r2SCAN meta-GGA run on Y0.2Sc1.8Si2O7 in C2/m, random alloy (remark: The cell didn't keep the structure that is given, since the atoms of one kind of site moved 0.09 Å together, so its values are those of a distorted form) finished: mean Y–O bond distance in the given structure = 2.25 angstrom, mean Sc–O bond distance in the given structure = 2.13 angstrom
r2SCAN meta-GGA run on SrxBa1−xBi2Ta2O9 (x = 0.75) in I4/mmm, No. 139, statistically disordered mixed crystal (remark: The cell didn't keep the structure that is given, since the atoms of one kind of site moved 0.44 Å together, so its values are those of a distorted form) finished: mean Sr–O bond distance in the given structure = 2.76 angstrom, mean Ba–O bond distance in the given structure = 2.80 angstrom